RhNiV6 [Pm-3, No. 200] by r2SCAN → volume of the unit cell 103.4 Å³, number of atoms in the cell 8
Ta2Ir5RuGe4 [I4/mmm] by HSE06 → conventional cell volume 347.3 Å³, number of atoms in the cell 24
WCu4O5 [Cm, No. 8] by r2SCAN → volume of the unit cell (20 atoms) 259.8 Å³, volume per atom 12.99 Å³
AtBr3 [Cmc2_1, No. 36] by PET-MAD-S 1.6+D3(BJ) (machine-learned potential) (remark: doubtful: it relaxed to a cell whose proportions differ from the given one's by over 8%) → volume of the unit cell (16 atoms) 579.9 Å³
Al3Mg [Cmmm, No. 65] by PBEsol → cell volume V (8 atoms) 139.8 Å³
Al2MnNiO6 [R3, No. 146] by r²SCAN+U → cell volume V (hexagonal axes, Z = 3) 269.4 Å³, volume per atom 8.980 Å³
Mo3Hf3C2N4 [P3m1, No. 156] by optB86b-vdW → volume of the conventional unit cell (12 atoms) 133.7 Å³, volume per atom 11.14 Å³
InTlPd4Hf4Sb2 [I-4, No. 82] by PBEsol → unit cell volume (Z = 2) 496.8 Å³
Rb2(N3)I [I4/mmm] by r²SCAN+rVV10 → unit cell volume 308.8 Å³, number of atoms in the cell 12, volume per atom 25.73 Å³
La3As5O12 [I-43m, No. 217] by r2SCAN → volume of the conventional unit cell (80 atoms) 1308 Å³, volume per atom 16.35 Å³
Ru3As2 [P-3m1, No. 164] by optB88-vdW → conventional cell volume (Z = 1) 79.53 Å³
tin disulfide [Fd-3m, No. 227] by r²SCAN+D3(BJ) → unit cell volume 1110 Å³, number of atoms in the cell 48
Zr3Hf2N5 [I4/mmm, No. 139] by PBEsol → conventional cell volume 232.2 Å³, number of atoms in the cell 20, volume per atom 11.61 Å³
zinc-blende beryllium telluride by PBEsol → volume of the conventional unit cell 176.8 Å³, number of formula units Z 4
2H-copper aluminum oxide [P6_3/mmc, No. 194] by rigid-ion Morse (force field) → cell volume 78.72 Å³, number of atoms in the cell 8
Pd4Pt [R-3m, No. 166] by PBEsol → unit cell volume (hexagonal axes) 219.5 Å³, number of formula units Z 3, volume per atom 14.63 Å³
Sn3As4 [P-43m, No. 215] by r²SCAN+rVV10 → volume of the unit cell (7 atoms) 192.8 Å³
fluorite-type cobalt disilicide by PBE → unit cell volume (12 atoms) 154.0 Å³, volume per atom 12.83 Å³
CaH4O2Br2 [C2/m] by MACE-MPA-0+D3(BJ) (machine-learned potential) → cell volume 337.7 Å³, number of formula units Z 2
CuBaF3 [Pm-3m] by r2SCAN → unit cell volume (Z = 1) 74.73 Å³
InHg2AgSe4 [I-42m, No. 121] by r2SCAN → unit cell volume (Z = 2) 460.9 Å³
Al2Ga2AsP3 [Fmm2, No. 42] by PET-MAD-S 1.6 (machine-learned potential) → conventional cell volume 671.4 Å³, number of formula units Z 4
BaPd2Cd2 [P4/mmm] by r2SCAN → unit cell volume (5 atoms) 120.9 Å³
OsTiSrKO6 [P4/nmm, No. 129] by r²SCAN+U → volume of the conventional unit cell (20 atoms) 239.6 Å³
Ga3RuHo [Pm-3m, No. 221] by r2SCAN → unit cell volume (Z = 3) 256.9 Å³
MgZr2 [C2/m] by SevenNet-l3i5 (machine-learned potential) → volume of the conventional unit cell 141.8 Å³, number of formula units Z 2, volume per atom 23.63 Å³
GaAuTeSe [I2_12_12_1, No. 24] by PET-OMat-S (machine-learned potential) → volume of the unit cell 454.2 Å³, number of formula units Z 4
tungsten digermanide [P6_222, No. 180] by PBEsol → conventional cell volume 134.6 Å³, number of formula units Z 3
NbSe2H [R3m, No. 160] by SCAN+rVV10 → volume of the conventional unit cell (hexagonal axes) 203.4 Å³, number of formula units Z 3
Al3CuLa [Fmm2, No. 42] by r2SCAN → volume of the conventional unit cell 391.9 Å³, number of atoms in the cell 20, volume per atom 19.60 Å³
Ag9NTe3 [Pm-3m, No. 221] by r2SCAN → conventional cell volume (Z = 1) 274.0 Å³, volume per atom 21.08 Å³
t-zirconia by r2SCAN → unit cell volume (6 atoms) 67.80 Å³, volume per atom 11.30 Å³